{"formula": "Bi3In5S12", "sg": "C2/m", "xc": "r2SCAN meta-GGA", "isochoric specific heat at 298 K [J/(g K)]": 0.293}